First-principles data

O7Sc5 in C2/m by r2SCAN meta-GGA -> unit cell volume (24 atoms) 262.3 Å³, volume per atom 10.93 Å³
Ge2N8Si3Sn in Pm by DFT (PBEsol) -> volume of the conventional unit cell 166.7 Å³, number of formula units Z 1
TiNbC2 in P63/mmc by DFT (PBEsol) -> volume of the unit cell (Z = 2) 83.60 Å³
Ag3As2Na3 in R-3m by r2SCAN meta-GGA -> volume of the unit cell (hexagonal axes, 24 atoms) 555.1 Å³
LiNbPtZn in F-43m by DFT-LDA -> cell volume 222.2 Å³, number of formula units Z 4
SiSn in P-3m1 by PET-MAD-S 1.6 (machine-learned potential) -> volume of the unit cell 107.9 Å³, number of formula units Z 2, volume per atom 26.97 Å³
InMg2Y in F-43m by r2SCAN meta-GGA -> cell volume V 383.8 Å³, number of atoms in the cell 16
Al3Cu2 in P-3m1 by PET-OMat-S (machine-learned potential) -> unit cell volume 74.38 Å³, number of atoms in the cell 5, volume per atom 14.88 Å³
Cl6Rb3Rh in P-3m1 by DFT (PBEsol) -> unit cell volume (Z = 1) 336.9 Å³
boron nitride in P-6m2 by DFT-LDA -> unit cell volume (Z = 2) 34.08 Å³
GeLi2N2 in P-3m1 by r2SCAN meta-GGA -> cell volume 43.20 Å³, number of formula units Z 1
Hg2Zn5S6Se in R3m by DFT (PBE) -> conventional cell volume (hexagonal axes) 941.9 Å³, number of atoms in the cell 42
AsCdGaS in Pmm2 by r2SCAN meta-GGA -> unit cell volume 96.60 Å³, number of formula units Z 1, volume per atom 24.15 Å³
BaCaPb in P4/nmm by DFT (PBEsol) -> unit cell volume (Z = 2) 229.6 Å³
NiRh2Zr in P4/mmm by r2SCAN+rVV10 -> volume of the conventional unit cell (Z = 1) 57.23 Å³
TiRu2In in Fm-3m by DFT-LDA -> unit cell volume 237.5 Å³, number of atoms in the cell 16
Sn2CdZnSe4 in I-42m by vdW-DF2 -> unit cell volume 559.7 Å³, number of atoms in the cell 16
CBr3F in Pnma by r2SCAN+D3(BJ) -> unit cell volume (20 atoms) 521.0 Å³
Ga2SiTe in I-42d by r2SCANh -> unit cell volume 410.6 Å³, number of formula units Z 4
niobium(V) oxide in C2/m by MACE-MPA-0 (machine-learned potential) -> volume of the unit cell 269.1 Å³, number of formula units Z 2, volume per atom 19.22 Å³
FeNi4 in C2/m by DFT (PBE) -> conventional cell volume (10 atoms) 110.5 Å³
indium nitride by r2SCAN meta-GGA -> unit cell volume (4 atoms) 62.36 Å³, volume per atom 15.59 Å³
Au3Ba2CuSn4 in P-4m2 by r2SCAN meta-GGA -> cell volume V 257.0 Å³, number of atoms in the cell 10
CdPbSe4Si in Fdd2 by r2SCAN+rVV10 -> cell volume 6017 Å³, number of formula units Z 32, volume per atom 26.86 Å³